First-principles data

At the r2SCAN+U level, monoclinic Ba5 Cr5 O14 in C2/m shows a bulk modulus K of 110 GPa.